With DFT (PBEsol), we obtain for RuNi2Al3 (space group P-3m1, trigonal) a polarization-averaged intraband plasma energy of 5.072 eV, an in-plane Drude plasma frequency of 5.030 eV, a c-axis Drude plasma frequency of 5.156 eV, a direction-averaged resistivity scaling figure of merit (ρ_0λ) of 10.63 10⁻¹⁶ Ω m², a ρλ perpendicular to the c-axis of 10.86 10⁻¹⁶ Ω m² and an out-of-plane (c-axis) ρλ product of 10.19 10⁻¹⁶ Ω m².